{"formula": "RbTl2TcBr8", "sg": "P2/m, no. 10", "xc": "r2SCAN+rVV10", "EFG V_zz (Rb) [×10²¹ V/m²]": 2.42, "η_Q(Rb)": 0.03, "absolute value of the nuclear quadrupole coupling constant of rubidium [MHz]": 7.80, "max. NQR freq. (Rb) [MHz]": 3.90, "EFG V_zz (Tl) [×10²¹ V/m²]": -9.87, "η_Q(Tl)": 0.17}
{"formula": "La2Pt3Zn4In", "sg": "P-4m2, no. 115", "xc": "r2SCAN", "EFG V_zz (La) [×10²¹ V/m²]": 5.37, "η_Q(La)": 0.07, "absolute value of the nuclear quadrupole coupling constant of lanthanum [MHz]": 26.7, "max. NQR freq. (La) [MHz]": 5.73, "EFG V_zz (In) [×10²¹ V/m²]": -5.74, "η_Q(In)": 0.00}
{"formula": "BiGaWO6", "sg": "P-31c", "xc": "r2SCAN", "EFG V_zz (Bi) [×10²¹ V/m²]": -6.27, "η_Q(Bi)": 0.00, "absolute value of the nuclear quadrupole coupling constant of bismuth [MHz]": 64.0, "max. NQR freq. (Bi) [MHz]": 10.7, "EFG V_zz (Ga) [×10²¹ V/m²]": 0.34, "η_Q(Ga)": 0.00}
{"formula": "FePSe", "sg": "Pmn21", "xc": "r2SCAN", "EFG V_zz (Fe) [×10²¹ V/m²]": -9.00, "η_Q(Fe)": 0.58, "EFG V_zz (P) [×10²¹ V/m²]": 9.62, "η_Q(P)": 0.70, "EFG V_zz (Se) [×10²¹ V/m²]": 14.6, "η_Q(Se)": 0.11}
{"formula": "CuZn2Ta2O8", "sg": "C2/c, no. 15", "xc": "r2SCAN+U", "EFG V_zz (Cu) [×10²¹ V/m²]": 22.6, "η_Q(Cu)": 0.02, "absolute value of the nuclear quadrupole coupling constant of copper [MHz]": 120, "max. NQR freq. (Cu) [MHz]": 60.2, "EFG V_zz (Zn) [×10²¹ V/m²]": 6.53, "η_Q(Zn)": 0.35}
{"formula": "TaCoAs", "sg": "Pnma, no. 62", "xc": "r2SCAN", "EFG V_zz (Ta) [×10²¹ V/m²]": -9.33, "η_Q(Ta)": 0.80, "absolute value of the nuclear quadrupole coupling constant of tantalum [MHz]": 715, "max. NQR freq. (Ta) [MHz]": 143, "EFG V_zz (Co) [×10²¹ V/m²]": 1.64, "η_Q(Co)": 0.17}
{"formula": "Li2MnPoO6", "sg": "Pnn2", "xc": "r2SCAN", "EFG V_zz (Mn) [×10²¹ V/m²]": -2.24, "η_Q(Mn)": 0.36, "absolute value of the nuclear quadrupole coupling constant of manganese [MHz]": 17.9, "max. NQR freq. (Mn) [MHz]": 5.24, "EFG V_zz (Po) [×10²¹ V/m²]": -7.38, "η_Q(Po)": 0.31}
{"formula": "Ru6Ga5Sb", "sg": "Immm, no. 71", "xc": "r2SCAN", "EFG V_zz (Sb) [×10²¹ V/m²]": 1.06, "η_Q(Sb)": 0.57, "absolute value of the nuclear quadrupole coupling constant of antimony [MHz]": 13.9, "max. NQR freq. (Sb) [MHz]": 3.95}